Cs3Tb3PuS8 (space group R-3m) / r2SCAN+rVV10 / electric field gradient Vzz at Cs -15.2 ×10²¹ V/m² / EFG asymmetry parameter η at the Cs site 0.44 / modulus of the cesium nuclear quadrupole coupling e²Qq/h 1.26 MHz / highest zero-field quadrupole resonance frequency of the Cs nuclei 0.265 MHz
C6H16Cl6N4O4Re (space group P-1) / r2SCAN+rVV10 / electric field gradient Vzz at Re 5.95 ×10²¹ V/m² / EFG asymmetry parameter η at the Re site 0.73 / modulus of the rhenium nuclear quadrupole coupling e²Qq/h 279 MHz / highest zero-field quadrupole resonance frequency of the Re nuclei 77.2 MHz
Mg5TiAu6 (space group Immm) / DFT (r2SCAN) / electric field gradient Vzz at Ti -1.11 ×10²¹ V/m² / modulus of the titanium nuclear quadrupole coupling e²Qq/h 6.63 MHz / highest zero-field quadrupole resonance frequency of the Ti nuclei 1.42 MHz
SrPd2Ga5 (space group Immm) / DFT (r2SCAN) / electric field gradient Vzz at Sr 5.06 ×10²¹ V/m² / EFG asymmetry parameter η at the Sr site 0.06 / modulus of the strontium nuclear quadrupole coupling e²Qq/h 37.3 MHz / highest zero-field quadrupole resonance frequency of the Sr nuclei 6.22 MHz / electric field gradient Vzz at Pd -1.38 ×10²¹ V/m² / EFG asymmetry parameter η at the Pd site 0.96
Na3Ag3HgF8 (space group R-3m) / DFT (r2SCAN) / electric field gradient Vzz at Na -0.23 ×10²¹ V/m² / modulus of the sodium nuclear quadrupole coupling e²Qq/h 0.572 MHz / highest zero-field quadrupole resonance frequency of the Na nuclei 0.286 MHz / electric field gradient Vzz at Ag 2.31 ×10²¹ V/m² / EFG asymmetry parameter η at the Ag site 0.96
VWNiIr (space group Pmmm) / DFT (r2SCAN) / electric field gradient Vzz at V 2.68 ×10²¹ V/m² / EFG asymmetry parameter η at the V site 0.87 / modulus of the vanadium nuclear quadrupole coupling e²Qq/h 3.37 MHz / highest zero-field quadrupole resonance frequency of the V nuclei 0.663 MHz
Ca5TaN4F2 (space group Amm2) / DFT (r2SCAN) / electric field gradient Vzz at Ta 1.69 ×10²¹ V/m² / EFG asymmetry parameter η at the Ta site 0.67 / modulus of the tantalum nuclear quadrupole coupling e²Qq/h 130 MHz / highest zero-field quadrupole resonance frequency of the Ta nuclei 26.5 MHz / electric field gradient Vzz at F 1.57 ×10²¹ V/m² / EFG asymmetry parameter η at the F site 0.94
BaCuP2O7 (space group P-1) / DFT (r2SCAN) / electric field gradient Vzz at Ba -8.86 ×10²¹ V/m² / EFG asymmetry parameter η at the Ba site 0.29 / modulus of the barium nuclear quadrupole coupling e²Qq/h 50.6 MHz / highest zero-field quadrupole resonance frequency of the Ba nuclei 25.6 MHz / electric field gradient Vzz at Cu -15.8 ×10²¹ V/m² / EFG asymmetry parameter η at the Cu site 0.06